Compound	Symmetry	Functional	Result
ZrPt<sub>5</sub>P	P4/mmm	r²SCAN	energy above the convex hull 2 meV/atom; cohesion energy 6.20 eV atom⁻¹; density of states at the Fermi level 0.35 per eV per atom; unenhanced Sommerfeld coefficient γ 5.67 mJ/(mol K²); ρ 16.37 g/cm^3; ΔE<sub>f</sub> with SOC -0.804 eV atom⁻¹
La4SiSbTe2	P2/m, #10	r2SCAN+rVV10	energy above the convex hull 9 meV/atom; cohesion energy 5.25 eV atom⁻¹; density of states at the Fermi level 0.30 per eV per atom; unenhanced Sommerfeld coefficient γ 5.60 mJ/(mol K²); ρ 5.98 g/cm^3; ΔE<sub>f</sub> with SOC -1.557 eV atom⁻¹
Ca2Au4Ga3Sb	P-4m2	r²SCAN	energy above the convex hull 70 meV/atom; cohesion energy 3.45 eV atom⁻¹; density of states at the Fermi level 0.44 per eV per atom; unenhanced Sommerfeld coefficient γ 10.3 mJ/(mol K²); ρ 9.28 g/cm^3; ΔE<sub>f</sub> with SOC -0.571 eV atom⁻¹
VMn<sub>4</sub>Ga<sub>3</sub>	P4/mmm	r²SCAN	energy above the convex hull 54 meV/atom; cohesion energy 3.48 eV atom⁻¹; density of states at the Fermi level 0.32 per eV per atom; unenhanced Sommerfeld coefficient γ 6.08 mJ/(mol K²); ρ 7.01 g/cm^3
ScMgAgGa	F-43m	r²SCAN	energy above the convex hull 50 meV/atom; cohesion energy 3.26 eV atom⁻¹; density of states at the Fermi level 0.33 per eV per atom; unenhanced Sommerfeld coefficient γ 3.16 mJ/(mol K²); ρ 5.55 g/cm^3
Ca3La4	I4/mmm	r²SCAN	energy above the convex hull 17 meV/atom; cohesion energy 3.12 eV atom⁻¹; density of states at the Fermi level 1.04 per eV per atom; unenhanced Sommerfeld coefficient γ 17.15 mJ/(mol K²); ρ 3.95 g/cm^3
Mg<sub>3</sub>Sn<sub>5</sub>	P4/mmm	r²SCAN	energy above the convex hull 164 meV/atom; cohesion energy 2.66 eV atom⁻¹; density of states at the Fermi level 0.46 per eV per atom; unenhanced Sommerfeld coefficient γ 8.64 mJ/(mol K²); ρ 5.66 g/cm^3; ΔE<sub>f</sub> with SOC 0.020 eV atom⁻¹
Mn3Pd4Zn	I4/mmm	r²SCAN	energy above the convex hull 5 meV/atom; cohesion energy 4.00 eV atom⁻¹; density of states at the Fermi level 0.14 per eV per atom; unenhanced Sommerfeld coefficient γ 2.56 mJ/(mol K²); ρ 9.36 g/cm^3
Li<sub>2</sub>YbSnO<sub>4</sub>	Imm2	r²SCAN	energy above the convex hull 164 meV/atom; cohesion energy 4.74 eV atom⁻¹; density of states at the Fermi level 0.44 per eV per atom; unenhanced Sommerfeld coefficient γ 8.32 mJ/(mol K²); ρ 6.67 g/cm^3; ΔE<sub>f</sub> with SOC -2.272 eV atom⁻¹
NiIrO<sub>4</sub>	Cmmm	r2SCAN+U	energy above the convex hull 0.0 meV/atom; density of states at the Fermi level 0.25 per eV per atom; unenhanced Sommerfeld coefficient γ 3.54 mJ/(mol K²); ρ 8.41 g/cm^3; ΔE<sub>f</sub> with SOC -1.025 eV atom⁻¹
BaV<sub>10</sub>S<sub>16</sub>	P-1	r²SCAN	energy above the convex hull 4 meV/atom; cohesion energy 4.89 eV atom⁻¹; density of states at the Fermi level 0.18 per eV per atom; unenhanced Sommerfeld coefficient γ 11.3 mJ/(mol K²); ρ 3.80 g/cm^3
CrIr5	P-62m	r²SCAN	energy above the convex hull 86 meV/atom; cohesion energy 6.61 eV atom⁻¹; density of states at the Fermi level 0.85 per eV per atom; unenhanced Sommerfeld coefficient γ 12.06 mJ/(mol K²); ρ 20.12 g/cm^3; ΔE<sub>f</sub> with SOC -0.092 eV atom⁻¹
IrZn<sub>4</sub>Ga	C2/c	r²SCAN	energy above the convex hull 100 meV/atom; cohesion energy 2.81 eV atom⁻¹; density of states at the Fermi level 0.15 per eV per atom; unenhanced Sommerfeld coefficient γ 2.16 mJ/(mol K²); ρ 10.02 g/cm^3; ΔE<sub>f</sub> with SOC -0.165 eV atom⁻¹
ScPd<sub>2</sub>Ag	P4/mmm	r²SCAN	energy above the convex hull 64 meV/atom; cohesion energy 4.41 eV atom⁻¹; density of states at the Fermi level 0.36 per eV per atom; unenhanced Sommerfeld coefficient γ 3.40 mJ/(mol K²); ρ 9.07 g/cm^3
Sr<sub>2</sub>Pt<sub>4</sub>In<sub>3</sub>Ge	P-4m2	r²SCAN	energy above the convex hull 67 meV/atom; cohesion energy 4.51 eV atom⁻¹; density of states at the Fermi level 0.42 per eV per atom; unenhanced Sommerfeld coefficient γ 9.8 mJ/(mol K²); ρ 10.07 g/cm^3; ΔE<sub>f</sub> with SOC -0.737 eV atom⁻¹
Y<sub>4</sub>MgAu	F-43m	r²SCAN	energy above the convex hull 11 meV/atom; cohesion energy 3.98 eV atom⁻¹; density of states at the Fermi level 1.07 per eV per atom; unenhanced Sommerfeld coefficient γ 15.18 mJ/(mol K²); ρ 5.56 g/cm^3; ΔE<sub>f</sub> with SOC -0.402 eV atom⁻¹